Computed values

According to r2SCAN, Ca3(BO3)P (P63/mmc) (at 600 K) has a frequency below which heat is carried in 100 nm grains (50%) of 88 cm-1 and a frequency below which heat is carried in 100 nm grains (90%) of 227 cm-1.
At the r2SCAN level, AuAlS₂ (P6₃/mmc) (at 600 K) shows a frequency below which heat is carried in 100 nm grains (50%) of 96 cm-1 and a frequency below which heat is carried in 100 nm grains (90%) of 239 cm-1.
According to r2SCAN+rVV10, Sr₂CuO₂Br₂ (I4/mmm) (at 300 K) has a frequency below which heat is carried in 100 nm grains (50%) of 82 cm-1 and a frequency below which heat is carried in 100 nm grains (90%) of 243 cm-1.
According to r2SCAN+rVV10, PtAsS₄ (C2/m) (at 600 K) has a frequency below which heat is carried in 100 nm grains (50%) of 68 cm-1 and a frequency below which heat is carried in 100 nm grains (90%) of 164 cm-1.
At the r2SCAN level, InIrO₄ (P2₁/c) (at 600 K) shows a frequency below which heat is carried in 100 nm grains (50%) of 94 cm-1 and a frequency below which heat is carried in 100 nm grains (90%) of 239 cm-1.
According to r2SCAN, Na₂CeCdO₄ (P2/m) (at 300 K) has a frequency below which heat is carried in 100 nm grains (50%) of 76 cm-1 and a frequency below which heat is carried in 100 nm grains (90%) of 264 cm-1.
At the r2SCAN level, alpha-magnesium hydride (P4₂/mnm) (at 600 K) shows a frequency below which heat is carried in 100 nm grains (50%) of 174 cm-1 and a frequency below which heat is carried in 100 nm grains (90%) of 562 cm-1.
According to r2SCAN, CuSnF₆ (P1̄) (at 300 K) has a frequency below which heat is carried in 100 nm grains (50%) of 64 cm-1 and a frequency below which heat is carried in 100 nm grains (90%) of 218 cm-1.